Computed values

compound & symmetry & case & functional & remark & result \\
\hline
A15 PtNb$_{3}$ & Pm$\bar{3}$n & neutral V$_\text{Pt}$, Pt-rich & DFT (r2SCAN) & - & unrelaxed formation energy 4.96 eV; change of net moment 0.0 μB \\
CuAuSn & I4/mmm & neutral Sn vacancy, Sn-rich & DFT (r2SCAN) & ends as Au on Sn's site beside a vacancy of Au & unrelaxed formation energy 1.54 eV; change of net moment 0.0 μB \\
In$_{5}$RhY$_{3}$ & P$\bar{6}$2m & neutral V$_\text{Rh}$, Rh-rich & DFT (r2SCAN) & - & unrelaxed formation energy 2.22 eV; change of net moment 0.0 μB \\
Y3C4 & P4/mnc & neutral C vacancy, site 8h at 0.11 0.7 0, C-rich & DFT (r2SCAN) & - & unrelaxed formation energy 1.53 eV \\
InCu$_{3}$O$_{6}$ & Cmmm & neutral V$_\text{Cu}$, site 2a at 0 0 0, Cu-rich & DFT (r2SCAN) & - & unrelaxed formation energy 5.68 eV; change of net moment 1 μB \\
CaSnO3 & R-3 & neutral O vacancy, O-rich & DFT (r2SCAN) & - & unrelaxed formation energy 5.15 eV; change of net moment 0.0 μB \\
Mg$_{3}$SrSiN$_{4}$ & I4$_{1}$/a & neutral V$_\text{Sr}$, Sr-rich & DFT (r2SCAN) & - & unrelaxed formation energy 6.41 eV \\
BeZn$_{3}$S$_{4}$ & I$\bar{4}$2m & neutral V$_\text{Zn}$, site 2a at 0 0 0, Zn-rich & DFT (r2SCAN) & - & unrelaxed formation energy 4.77 eV \\
Ta$_{7}$Cu$_{3}$O$_{19}$ & P6$_{3}$/m & neutral V$_\text{Cu}$, Cu-rich & DFT (r2SCAN) & - & unrelaxed formation energy 0.47 eV; change of net moment 1 μB \\
TiAlN$_{2}$ & P4/mmm & neutral V$_\text{Ti}$, Ti-rich & DFT (r2SCAN) & - & unrelaxed formation energy 3.32 eV; change of net moment 0.0 μB \\
Ir$_{5}$VSc$_{2}$B$_{2}$ & P4/mbm & neutral Vac$_\text{Ir}$, site 2c at 0 0.5 0.5, Ir-rich & DFT (r2SCAN) & - & unrelaxed formation energy 2.26 eV; change of net moment 0.0 μB \\
Cu$_{3}$Si & Pmmn & neutral V$_\text{Cu}$, site 2a at 0.25 0.25 0.15, Cu-rich & DFT (r2SCAN) & - & unrelaxed formation energy 0.70 eV; change of net moment 0.0 μB \\